Simulation summary

Calculations on monoclinic Cu2SiS3 (space group Cc) with r²SCAN with spin–orbit coupling yield a undoped carriers of each sign (900 K) of 9.8e+15 per cm³.
With HISS, we obtain for C8H6N2O2S4 (space group P-1, no. 2) a calculated smallest direct gap of 2.348 eV and a hole mass (harmonic mean over directions) of 0.876 m_e.
Calculations on TlCu2InCl6 (space group R-3) (at 4 GPa) with SCAN0 yield a calculated band gap of 4.23 eV.
Calculations on electrons in Na2MgAlF7 (space group Imma) with r²SCAN with spin–orbit coupling yield a Seebeck coefficient at 900 K (doping 1e+18 per cm³) of -565 μV/K, a Seebeck coefficient at 900 K (doping 1e+19 per cm³) of -368 μV/K and a Seebeck coefficient at 900 K (doping 1e+20 per cm³) of -181 μV/K.
With DFT-r2SCAN, we obtain for CdReO4F (space group C2/m, no. 12) an electron effective mass of 6.50 electron masses.
With r²SCAN+rVV10, we obtain for Tl6SnCl8 (space group R-3) a formation energy of -1.18 eV per atom.
With DFT-r2SCAN, we obtain for the (131) surface of Tl2Ca2O5 (space group Cmc21) a surface energy of 0.77 J/m².
Calculations on CsHoBeS3 (space group Cmcm) with r²SCAN+rVV10 yield a distance to the next valence band of 0.00 eV.
With r²SCAN+rVV10, we obtain for BiSn5Se7 (space group Cmcm, no. 63) an electrons per atom (filled shells, Bi 6s) of 2.0, a band centre from the Fermi level (filled shells, Bi 6s) of -11.03 eV, an electrons per atom (filled shells, Bi 6p) of 2.4, an electrons per atom (filled shells, Sn 5s) of 1.8, a band centre from the Fermi level (filled shells, Sn 5s) of -6.03 eV and an electrons per atom (filled shells, Sn 5p) of 1.8.
With DFT-r2SCAN, we obtain for Ni5Ga2Sb (space group I4/mmm, no. 139) a quadrupole coupling size (Sb) of 53.2 MHz and a highest NQR line (Sb) of 16.0 MHz.
With DFT (LDA), we obtain for ordered GaP0.5As0.5 (space group P21/m, no. 11) an electron effective mass of 0.18 electron masses.
Calculations on Ba7Pd5 (space group C2/m) with DFT-r2SCAN yield a plasma frequency of 2.25 eV, a rms Fermi velocity of 3.85 ×10⁵ m/s, a resistivity times mean free path of 39.2 ×10⁻¹⁶ Ω m², a lowest plasma frequency of 1.88 eV, a highest plasma frequency of 2.56 eV and a resistivity times mean free path along best axis of 32.2 ×10⁻¹⁶ Ω m².